{"formula": "YNbN2Br2", "sg": "P2/c, no. 13", "xc": "r2SCAN+rVV10", "calculated bandgap [eV]": 2.16}
{"formula": "BaSrNF", "sg": "R3m", "xc": "r²SCAN", "density [g/cm^3]": 5.14, "cohesive energy of the solid [eV atom⁻¹]": 4.39}
{"formula": "(11-20) BaTiNi2Sb2 surface", "sg": "R3m, no. 160", "case": "4.3 Å film", "xc": "GGA-PBE", "surface ionization energy [eV]": 3.42}
{"formula": "OsP3", "sg": "Pnma", "xc": "r²SCAN", "density [g/cm^3]": 7.44, "energy above the convex hull of competing phases [meV/atom]": 129, "cohesive energy of the solid [eV atom⁻¹]": 4.98, "electronic DOS g(EF) [per eV per atom]": 0.09}